Computed values

crystal	space group	system	theory	remark	result
Br8K3MgNa3	#166	-	r2SCAN+rVV10	-	electrons per atom (filled shells, K 3p) 6.0; band centre from the valence band top (filled shells, K 3p) -11.60 eV; electrons per atom (filled shells, Br 4p) 5.8; band centre from the valence band top (filled shells, Br 4p) -0.83 eV
Ag8Hg16In7MoSe32	#1	-	r2SCAN+rVV10	-	density 6.94 g/cm³; energy above competing phases 69 meV/atom; cohesive energy 2.63 eV/atom; states at Fermi level 0.05 per eV per atom
GaGeMn	#129	(001) biaxial strain, ε = +1.2%	rSCAN	doubtful	energy relative to the unstrained cell 0.383 meV/atom; mean in-plane stress, positive in tension -0.579 GPa
Ti3ZnN	Pm-3m	-	r2SCAN	-	nearest neighbours (Ti–N) 2.04 Å; nearest neighbours (Ti–Zn) 2.89 Å